Simulation summary

crystal & space group & method & result \\
\hline
SbAs3 & R3m & AM05 & unit cell volume (hexagonal axes) 287.6 Å³; number of formula units Z 3 \\
HfZrB4 & P6/mmm & HSE06 hybrid DFT & unit cell volume 60.05 Å³; number of atoms in the cell 6 \\